DFT results

- ZnPtPd2 (space group P4/mmm): DFT-PBEsol volume of the unit cell 57.26 Å³, number of formula units Z 1
- MgLa2Al (space group P4/mmm): r2SCAN+D3(BJ)-ATM unit cell volume (4 atoms) 116.4 Å³
- LiZnIn3Bi4 (space group P3m1): r2SCAN+rVV10 unit cell volume (Z = 1) 291.6 Å³
- CdHg3ZnTe5 (space group R3m): SOGGA11 cell volume V (hexagonal axes, 30 atoms) 1112 Å³, volume per atom 37.06 Å³
- NbCo2Al (space group P4/mmm): DFT-r2SCAN unit cell volume 50.30 Å³, number of atoms in the cell 4
- Mn3C2 (space group R-3c): DFT-r2SCAN conventional cell volume (hexagonal axes, 30 atoms) 286.2 Å³
- SnC7 (space group P-43m): r2SCAN-L conventional cell volume 65.24 Å³, number of formula units Z 1, volume per atom 8.155 Å³
- B2 MgAg (space group Pm-3m): DFT-r2SCAN unit-cell volume 35.93 Å³, number of atoms in the cell 2
- Y15ThN16 (space group Im-3m): DFT-r2SCAN unit cell volume (Z = 2) 950.4 Å³, volume per atom 14.85 Å³
- Ca3EuMn2O8 (space group P4mm): r2SCAN+U volume of the conventional unit cell 167.3 Å³, number of atoms in the cell 14
- Y2IrRh (space group Fm-3m): rMS-RPBEl conventional cell volume (Z = 4) 320.3 Å³, volume per atom 20.02 Å³
- FeNi2Ga (space group P4/mmm): SevenNet-l3i5 (machine-learned potential) unit-cell volume (Z = 1) 47.45 Å³, volume per atom 11.86 Å³
- Cs2TlSn2Br7 (space group I4/mmm): r2SCAN+rVV10 unit cell volume (24 atoms) 949.9 Å³, volume per atom 39.58 Å³
- Mn2Co5 (space group R-3m): DFT-PBEsol cell volume V (hexagonal axes) 217.2 Å³, number of atoms in the cell 21
- CuC2N2H10Cl4 (space group P21/c): r2SCAN+rVV10 cell volume 413.4 Å³, number of formula units Z 2, volume per atom 10.88 Å³
- Zr4Cu2In5 (space group P2/m): DFT-r2SCAN conventional cell volume 224.9 Å³, number of formula units Z 1
- ZrTi3Se12 (space group Cm): GFN1-xTB (tight binding) (remark: doubtful) cell volume V 607.1 Å³, number of atoms in the cell 32
- NbN (space group I41md): DFT-r2SCAN unit cell volume 86.95 Å³, number of atoms in the cell 8
- Sb(SO4)F3 (space group P212121): r2SCAN+rVV10 unit cell volume 477.7 Å³, number of formula units Z 4, volume per atom 13.27 Å³
- RbNaHfF6 (space group P4/nmm): DFT-PBEsol unit cell volume (18 atoms) 323.1 Å³
- lanthanum lutetium oxide (space group P21/m): MACE-MPA-0 (machine-learned potential) volume of the conventional unit cell 146.2 Å³, number of formula units Z 2
- Li4Cu7S7 (space group P3m1): DFT-r2SCAN conventional cell volume 278.3 Å³, number of formula units Z 1
- Ca3TiOS4 (space group P1): DFT-r2SCAN volume of the unit cell 1490 Å³, number of formula units Z 8
- Cs3Y3PuSe8 (space group R-3m): r2SCAN+rVV10 cell volume V (hexagonal axes, Z = 3) 1528 Å³
- alpha-MnMoO4-type chromium(III) vanadate: r2SCAN+U conventional cell volume (Z = 8) 564.5 Å³
- SnSiO4 (space group Cmmm): SevenNet-l3i5 (machine-learned potential) unit cell volume 121.8 Å³, number of formula units Z 2, volume per atom 10.15 Å³
- ScGaO3 (space group R3c): DFT-PBEsol unit-cell volume (hexagonal axes, 30 atoms) 318.5 Å³
- AgSbF4 (space group Pmn21): PET-MAD-S 1.6 (machine-learned potential) (remark: doubtful: it relaxed to a cell whose proportions differ from the given one's by over 8%) conventional cell volume (Z = 2) 166.6 Å³
- CaFe3O5 (space group Cmcm): PET-OMat-S (machine-learned potential) unit cell volume (36 atoms) 400.3 Å³
- Sc2CrF9 (space group P-3m1): DFT-r2SCAN cell volume (Z = 1) 185.2 Å³
- Zn4WO7 (space group F-43m): SevenNet-l3i5 (machine-learned potential) cell volume V (48 atoms) 656.5 Å³
- InAlP2 (space group Pmm2): DFT-r2SCAN unit-cell volume 275.9 Å³, number of formula units Z 3, volume per atom 22.99 Å³